When Ti<sub>2</sub>TaMo<sub>3</sub> (Cmmm, No. 65) is calculated with r2SCAN meta-GGA, the volume of the unit cell is 192.6 Å³ and the number of atoms in the cell is 12. When Al<sub>4</sub>Se<sub>5</sub>S (Cm, No. 8) is calculated with r2SCAN meta-GGA, the volume of the unit cell is 496.6 Å³ and the number of formula units Z is 2. We ran rMS-RPBEl on ZrTiFe<sub>2</sub>Ir<sub>2</sub>Ga<sub>2</sub> (P-4m2, No. 115) and found that its conventional cell volume is 112.2 Å³, its number of formula units Z is 1 and its volume per atom is 14.03 Å³. When ScSbS3 (P21/m) is calculated with r2SCAN+rVV10, the unit cell volume is 220.1 Å³ and the number of atoms in the cell is 10. When C<sub>18</sub>H<sub>10</sub>Cl<sub>2</sub>O<sub>2</sub>Te<sub>2</sub> (P-1, No. 2) is calculated with HSE06+D3, the unit cell volume (Z = 1) is 426.1 Å³ and the volume per atom is 12.53 Å³. We ran PET-OMATPES (a learned potential that was trained on r2SCAN), at its own relaxed structure and not DFT's on IrGe (Pnma, No. 62) and found that its volume of the conventional unit cell (8 atoms) is 125.2 Å³. We ran r2SCAN meta-GGA on Sr<sub>3</sub>Zr<sub>2</sub>HfO<sub>9</sub> (P4/mmm, No. 123) and found that its unit cell volume is 212.2 Å³ and its number of atoms in the cell is 15. When BaC2 (C2/c) is calculated with HSE06 hybrid DFT, the cell volume V is 279.5 Å³ and the number of atoms in the cell is 12.